DFT results

Q: What does DFT-r2SCAN give for Ir₈Ca₄As₇(100) surface in P2₁/m (terminated by Ca over As)?
A: The E_vac − E_F is 3.40 eV.

Q: What does r2SCAN+rVV10 give for PbS(111) [Fm3̄m] grown on GeS(100) [Pnma]?
A: The work of separation is 0.312 J m⁻², the smallest cross-interface atomic separation is 3.37 Å and the interface dipole Δ is 0.0915 eV.

Q: What does DFT-r2SCAN give for Sn₃Ru₂ in Pcca?
A: The CIELAB lightness L* is 75, the CIE 1976 a* coordinate is 0.00, the color parameter b* is 2 and the C* is 2.

Task: estimate the r2SCAN with HSE06 band edges result for Ge_Y in CuY₃GeSe₇ in P6₃ (Δμ at the growth limit of lowest defect ΔH_f) (remark: further charges may be stable).
Answer: E_form (E_F at midgap) 0.69 eV